Calculated properties

SrLaAgSi3 [Fmmm] | r2SCAN meta-GGA | unit cell volume: 1116 Å³ | number of atoms in the cell: 48
Sc5SbBi4 [Immm] | r2SCAN+rVV10 | unit cell volume: 528.8 Å³ | number of atoms in the cell: 20
Ba2NiGe2 [C2/m] | r2SCAN meta-GGA | unit cell volume: 541.4 Å³ | number of atoms in the cell: 20
TlPbPS4 [Pnma] | r2SCAN+rVV10 | unit cell volume: 700.0 Å³ | number of formula units Z: 4 | volume per atom: 25.00 Å³
Nd2Te3 [Pnma] | BLYP | unit cell volume (20 atoms): 708.2 Å³
BaScSe2 [R-3m] | PET-OMat-S (machine-learned potential) | unit cell volume (hexagonal axes, Z = 3): 327.3 Å³ | volume per atom: 27.27 Å³
In3GaAs4 [Amm2] | r2SCAN meta-GGA | unit cell volume: 455.9 Å³ | number of formula units Z: 2 | volume per atom: 28.49 Å³
ThNTe [P4/nmm] | r2SCAN meta-GGA | unit cell volume: 136.2 Å³ | number of formula units Z: 2 | volume per atom: 22.70 Å³
orthorhombic SiSe2 [Ibam] | PBE+D3(BJ) | unit cell volume (Z = 4): 324.6 Å³
Ni3ZnAl2 [P4/mmm] | SG4 | unit cell volume (Z = 1): 70.09 Å³
ScOsIr6 [Fm-3m] | DFT (PBEsol) | unit cell volume: 457.6 Å³ | number of formula units Z: 4
Ru3CoRh2Al6 [Cmmm] | PET-OMat-S (machine-learned potential) | unit cell volume (24 atoms): 318.2 Å³ | volume per atom: 13.26 Å³
Ir3Sb2Te9 [Cmcm] | r2SCAN meta-GGA | unit cell volume: 1611 Å³ | number of atoms in the cell: 56 | volume per atom: 28.77 Å³
Zn2SnSiAs4 [I-4] | DFT-LDA | unit cell volume: 358.7 Å³ | number of formula units Z: 2
In2Ta3Se6 [P-6m2] | rev-vdW-DF2 | unit cell volume (11 atoms): 249.1 Å³
YAu2Tl [Fm-3m] | r2SCAN meta-GGA | unit cell volume (16 atoms): 349.6 Å³ | volume per atom: 21.85 Å³
proustite Ag3AsS3 | PET-OMAD-S (machine-learned potential) | unit cell volume (hexagonal axes, Z = 6): 856.6 Å³
K2Ba3Sr3 [R3m] | DFT (PBE) | unit cell volume (hexagonal axes): 1505 Å³ | number of atoms in the cell: 24 | volume per atom: 62.70 Å³
KPb5GaO12 [C2/m] | r2SCAN+rVV10 | unit cell volume (Z = 4): 1151 Å³
Ge3C [P3m1] | DFT (PBE) | unit cell volume: 71.05 Å³ | number of formula units Z: 1
GeSnO3 [Amm2] | MACE-MPA-0 (machine-learned potential) | unit cell volume: 139.1 Å³ | number of atoms in the cell: 10 | volume per atom: 13.91 Å³
Na2MgH4 [I4/mmm] | optB86b-vdW | unit cell volume: 172.8 Å³ | number of atoms in the cell: 14 | volume per atom: 12.34 Å³
K2CdGeO4 [I-4] | r2SCAN meta-GGA | unit cell volume: 265.1 Å³ | number of atoms in the cell: 16
Ca3LaIr2 [C2/m] | r2SCAN meta-GGA | unit cell volume: 634.6 Å³ | number of atoms in the cell: 24
Ba2SbVO6 [Pm] | MACE-MPA-0 (machine-learned potential) | unit cell volume (Z = 1): 188.1 Å³
Au7Zn [Fm-3m] | PET-OMAD-S (machine-learned potential) | unit cell volume: 531.4 Å³ | number of atoms in the cell: 32
Zr2GaSb3 [P-4m2] | OFR2 | unit cell volume (6 atoms): 132.7 Å³ | volume per atom: 22.11 Å³
SrSi2 [P4332] | PET-MAD-S 1.6 (machine-learned potential) | unit cell volume: 279.0 Å³ | number of atoms in the cell: 12
Ti4Ru3Al [Pmmm] | DFT (PBEsol) | unit cell volume: 115.6 Å³ | number of atoms in the cell: 8
In2Ga2As3Sb [Pmm2] | DFT-LDA | unit cell volume (8 atoms): 209.2 Å³
Al8PAs5Sb2 [R3m] | PET-OMat-S (machine-learned potential) | unit cell volume (hexagonal axes, 48 atoms): 1188 Å³ | volume per atom: 24.75 Å³
cubic diamond (C) | DFT (PBE) | unit cell volume (8 atoms): 45.56 Å³ | volume per atom: 5.695 Å³